Sc2AlN3 (P-3m1), +2.4% biaxial strain in the (0001) plane by HSE06+BSE -> index of refraction at 589 nm (excitons included) 3.152